DFT results

With r2SCAN+U, we obtain for CaMg$_{14}$MnO$_{16}$ (P4/mmm, #123) an energy offset ΔE to the next same-spin valence band of 0.01 eV.

Calculations on Cs$_3$NpF$_6$ (C2/m, #12) with r2SCAN meta-GGA yield an energy offset ΔE to the next same-spin valence band of 0.17 eV.